| formula | symmetry | theory | remark | result |
|---|---|---|---|---|
| Ge8Si3Sn | P3m1 | HSEsol | - | volume of the unit cell (12 atoms) 270.4 Å³; volume per atom 22.54 Å³ |
| cubic platinum dibismuthide | - | MACE-MPA-0 (machine-learned potential) | - | volume of the unit cell 319.6 Å³; number of formula units Z 4 |
| Sn2GeTe3 | C2/m | LDA | - | volume of the unit cell 343.3 Å³; number of atoms in the cell 12; volume per atom 28.61 Å³ |
| N4OZr4 | C2/m | r²SCAN | - | volume of the unit cell (18 atoms) 238.1 Å³; volume per atom 13.23 Å³ |
| Ho5Pt3 | P63/mcm | r²SCAN | - | volume of the unit cell (16 atoms) 368.8 Å³; volume per atom 23.05 Å³ |
| tantalum arsenide (TaAs) | I41md | PBEsol | - | volume of the unit cell 136.7 Å³; number of atoms in the cell 8 |
| AsAuHLa | P3m1 | PBEsol | - | volume of the unit cell (4 atoms) 72.25 Å³ |
| K4PbSe2SnTe2 | Pm | r²SCAN+rVV10+SOC | - | volume of the unit cell 391.8 Å³; number of atoms in the cell 10; volume per atom 39.18 Å³ |
| lithium indium diselenide (LiInSe2) | P-4m2 | PET-MAD-S 1.6 (machine-learned potential) | - | volume of the unit cell (4 atoms) 104.3 Å³ |
| Ge2Sc2SeTe4 | Cm | PBE | - | volume of the unit cell 521.8 Å³; number of formula units Z 2; volume per atom 28.99 Å³ |
| Al2SSe | P-6m2 | PBE+D3(BJ) | doubtful | volume of the unit cell 183.6 Å³; number of formula units Z 2 |
| nickel monosilicide (NiSi) | Cmmm | SevenNet-l3i5 (machine-learned potential) | doubtful: it relaxed to a cell whose proportions differ from the given one's by over 8% | volume of the unit cell 45.24 Å³; number of atoms in the cell 4; volume per atom 11.31 Å³ |